DFT results

Task: estimate the PET-OMat-S (machine-learned potential) result for PtLi4 (Im-3m).
Answer: conventional cell volume (10 atoms) 196.2 Å³

Task: estimate the HSE06 result for RuRhAl (#63).
Answer: volume of the unit cell (12 atoms) 164.3 Å³

Q: What does r2SCAN give for CsFe2AsSe (I4mm)?
A: The volume of the conventional unit cell (10 atoms) is 246.1 Å³.

Task: estimate the PBEsol result for CdZnTe2 (#156).
Answer: volume of the unit cell 123.0 Å³ and number of formula units Z 1

Task: estimate the r2SCAN result for Y3ScO (#221).
Answer: cell volume 117.4 Å³, number of atoms in the cell 5 and volume per atom 23.48 Å³

Task: estimate the r2SCAN result for AuGeSb (#156).
Answer: cell volume 65.68 Å³ and number of formula units Z 1

Task: estimate the r2SCAN result for Pt2NiGe (I4/mcm).
Answer: unit-cell volume 223.4 Å³, number of atoms in the cell 16 and volume per atom 13.96 Å³

Q: What does optB88-vdW give for WTiMo2S8 (Pmm2)?
A: The conventional cell volume (12 atoms) is 221.0 Å³ and the volume per atom is 18.42 Å³.